crystal  space group  method  remark  result
Ag2HgSnS2Te2  C2  r²SCAN  -  conventional cell volume 461.7 Å³; number of formula units Z 2
Ir3V  P6_3/mmc, hexagonal  optB88-vdW  -  conventional cell volume (8 atoms) 113.1 Å³
Au2Cu6Pd4Y  Cm, monoclinic  r²SCAN  -  conventional cell volume (26 atoms) 380.1 Å³; volume per atom 14.62 Å³
FeSn2  Fmmm, orthorhombic  r²SCAN  -  conventional cell volume 461.8 Å³; number of atoms in the cell 24; volume per atom 19.24 Å³
Hg4S3Se  P3m1, trigonal  LDA+U  -  conventional cell volume (8 atoms) 203.7 Å³
NbS  I41md  r²SCAN  -  conventional cell volume 124.9 Å³; number of formula units Z 4
halite (ClNa)  -  PBE  -  conventional cell volume (8 atoms) 185.9 Å³
As8Ge3HfSiSn  Pm, monoclinic  PBE  -  conventional cell volume (14 atoms) 379.6 Å³; volume per atom 27.11 Å³
B4Cr3Ta2  P2_1/c, monoclinic  r²SCAN  -  conventional cell volume (18 atoms) 177.8 Å³
Cs2I4Mg  I4/mmm, tetragonal  PBEsol  -  conventional cell volume (14 atoms) 624.6 Å³; volume per atom 44.61 Å³
Au4FRb6  P4/mnc, tetragonal  r²SCAN  -  conventional cell volume 780.8 Å³; number of atoms in the cell 22; volume per atom 35.49 Å³
C15 Al2Pu  -  LDA  not the ground state  conventional cell volume (Z = 8) 444.7 Å³
InTa7  Cmmm, orthorhombic  PET-OMat-S (machine-learned potential)  -  conventional cell volume 298.9 Å³; number of atoms in the cell 16
Al4InSc5  P4/mmm, tetragonal  r²SCAN  -  conventional cell volume 197.8 Å³; number of formula units Z 1
Ge5N8Si  I-4, tetragonal  PBEsol  -  conventional cell volume 308.1 Å³; number of formula units Z 2
BaCaTi2O6  Pmm2  MACE-MPA-0 (machine-learned potential)  doubtful: it relaxed to a cell whose proportions differ from the given one's by over 8%  conventional cell volume 131.7 Å³; number of atoms in the cell 10